Task: estimate the DFT (PBEsol) result for GdGa2Sb (No. 123).
Answer: unit cell volume (4 atoms) 85.39 Å³ and volume per atom 21.35 Å³

Task: estimate the Stillinger-Weber (force field) result for Cd2Hg2SSeTe2 (No. 38).
Answer: unit cell volume 478.9 Å³ and number of atoms in the cell 16